Computed values

According to r²SCAN, kamchatkite KCu$_{3}$O(SO$_{4}$)$_{2}$Cl [Pnma, orthorhombic] has an E above hull of 0.0 meV per atom, an energy of cohesion of 4.15 eV atom⁻¹ and a density ρ of 3.54 g/cm3. Experimentally, KCu3O(SO4)2Cl (kamchatkite, Pna21) has a density of 3.48 g/cm³ (measured specific gravity).
According to r²SCAN, YSi on Si(001), with segregated Se has a specific interface energy γ$_{i}$ of 0.53 J m-2.
At the r²SCAN level, FrTaTeO$_{6}$ [P312, trigonal] shows an EFG tensor eigenvalue V$_{zz}$ for Fr of -28.9 ×10²¹ V/m², a quadrupole asymmetry parameter for francium of 0.00, an EFG tensor eigenvalue V$_{zz}$ for Ta of 10.5 ×10²¹ V/m², a quadrupole asymmetry parameter for tantalum of 0.00, a magnitude of C$_{Q}$(Ta) of 805 MHz and a max. NQR freq. (Ta) of 172 MHz.
At the r²SCAN level, BaMg$_{4}$Zn$_{2}$ [Cmmm, orthorhombic] shows a bulk modulus K of 37 GPa.
According to r2SCAN+rVV10, La$_{8}$IrAs$_{3}$Te$_{4}$ [R-3m, rhombohedral] has a ⟨q$_{Bader}$⟩(La) of 1.58 e, a ⟨q$_{Bader}$⟩(Ir) of -2.13 e, a ⟨q$_{Bader}$⟩(As) of -1.76 e and a ⟨q$_{Bader}$⟩(Te) of -1.32 e.
According to r²SCAN, Sr$_{2}$Ir$_{3}$ZnSi$_{4}$ [P-4m2, tetragonal] has an energy width ΔE of the hyperbolic window of 0.00 eV and a ⟨ε$_{2}$^inter⟩ (800–2500 nm) of 43.
According to MACE-MPA-0 (machine-learned potential), Hf$_{2}$S [P6$_{3}$/mmc, hexagonal] (biaxial ε$_{∥}$ = -1.5%, (0001) plane) has a lowest optical phonon frequency at Γ (imaginary shown as negative) of 59.38 cm^-1.
According to r²SCAN, Ti$_{2}$Pt$_{2}$InSb [I-42d, tetragonal] (at 300 kelvin) has an intragrain lattice thermal conductivity along a for a grain size of 100 nm of 6.3 W m-1 K-1, a phonon thermal conductivity in the b direction inside one 100 nm grain of 6.3 W m-1 K-1 and an intragrain lattice thermal conductivity along c for a grain size of 100 nm of 5.9 W m-1 K-1.
At the GGA-PBEsol level, CaAuAgIn [F-43m, cubic] shows a lowest optical phonon frequency at Γ (imaginary shown as negative) of 62.82 cm^-1.
At the r2SCAN+rVV10 level, the tetragonal TiAlN$_{2}$(001) [rock salt (100)]/β-K$_{2}$SO$_{4}$(001) interface (remark: this method failed a lab check: work of separation) shows a work per unit area to separate the interface into two free surfaces of 0.45 J m-2.
At the r2SCAN+U+rVV10 level, Mn$_{2}$VCl$_{6}$ [C2/m, monoclinic] shows a ⟨q$_{Bader}$⟩(Mn) of 1.45 e, a ⟨q$_{Bader}$⟩(V) of 1.44 e and a ⟨q$_{Bader}$⟩(Cl) of -0.72 e.
According to r2SCAN+rVV10 with HSE06 band edges, F on Se's site in As2SeS2 [P21/c] (in the growth that favours it most) has a formation energy (E$_{F}$ = E$_{g}$/2) of 1.10 eV.
At the RPA+ on HSE06's orbitals level, interstitial Ni diffusion in InP (neutral charge state) shows a migration energy for three-dimensional diffusion of 0.74 eV.
At the PET-OMat-S (machine-learned potential) level, CdZnSSe [Pmn21] shows a volume of 24.8 A^3/atom.
At the r²SCAN level, Ba$_{2}$Zn$_{4}$InAl$_{3}$ [P-4m2, tetragonal] (remark: metallic, and in good metals electrons carry most of the heat) shows a K/G of 1.58, a longitudinal sound velocity v$_{L}$ of 4.25 km s⁻¹, a transverse sound velocity of 2.49 km s⁻¹, a Debye velocity of 2.76 km s⁻¹, a T$_{D}$ of 288 K and an amorphous limit of the lattice thermal conductivity of 0.63 W m-1 K-1.
At the r²SCAN level, BiSbV2O8 [P2] (+3% biaxial strain in the (100) plane) shows a strain-induced change in total energy of 5.101 meV per atom and an average of the two in-plane principal stresses (tension taken as positive) of 1.540 GPa.